Calculated properties

Calculations on CoY₃Li₂C₃(001) (space group P4₂/mmc) with PET-MAD, on structures that it relaxed and DFT didn't (remark: on (001), next to C, Li and Y) yield a dissociative adsorption barrier of gas-phase N₂ (MLIP, on MLIP-relaxed structures) of 0.47 eV and a N₂ dissociation final-state energy EFS (adjacent fragments, ML potential energies and geometries) of -1.30 eV.